Computed values

In2Sb2STe5 (P1); PBE+D3(BJ); volume of the conventional unit cell (10 atoms): 300.0 Å³; volume per atom: 30.00 Å³
Tl3ErBr6 (C2); r²SCAN+rVV10; volume of the unit cell (20 atoms): 751.8 Å³
AgCuIn2Se4 (Ama2); DFT-PBE; conventional cell volume: 873.8 Å³; number of atoms in the cell: 32
BeHfN2 (I-42d); r²SCAN+rVV10; cell volume V: 158.4 Å³; number of atoms in the cell: 16
Nb2WTiO8 (Cmmm); hybrid DFT (HSE06); unit cell volume (Z = 2): 269.0 Å³; volume per atom: 11.21 Å³
Janus SnSSe (P3m1); PBE+D3(BJ); unit cell volume: 72.08 Å³; number of formula units Z: 1
MoSiC2 (P3m1); MACE-MPA-0 (machine-learned potential); cell volume (Z = 2): 92.14 Å³
CsHSe (Ama2); PET-MAD-S 1.6 (machine-learned potential); volume of the conventional unit cell (12 atoms): 397.9 Å³
AgNi2Au2Sn (Imm2); DFT-PBEsol; volume of the conventional unit cell (12 atoms): 193.3 Å³
KLi2F3 (Immm); DFT (r2SCAN); conventional cell volume: 136.6 Å³; number of atoms in the cell: 12
Pt (Fm-3m); DFT-PBE; unit cell volume (4 atoms): 62.31 Å³; volume per atom: 15.58 Å³
Al6Sb5As (Pm); PET-OMAD-S (machine-learned potential); unit cell volume (12 atoms): 336.2 Å³
Cu2NiWO6 (R3); PET-OMat-S (machine-learned potential); conventional cell volume (hexagonal axes, Z = 3): 322.9 Å³
BiOBr (Cmcm); HSE06+D3; unit cell volume (Z = 4): 261.5 Å³
TcPt3O6 (Cmmm); hybrid DFT (HSE06); cell volume V (Z = 2): 222.7 Å³
Fe2AlB2 (Pbam); DFT (r2SCAN); volume of the conventional unit cell (Z = 4): 178.0 Å³